Calculated properties

rhombohedral strontium aluminum phosphide (SrAl$_2$P$_2$) in R-3m was studied in OFR2, where its unit cell volume (hexagonal axes) equals 337.2 Å³ and its number of atoms in the cell equals 15.

Within r2SCAN, monoclinic gold tin germanide (Au$_3$Sn$_2$Ge$_2$) in C2/m is found to have a unit cell volume of 305.9 Å³, a number of atoms in the cell of 14 and a volume per atom of 21.85 Å³.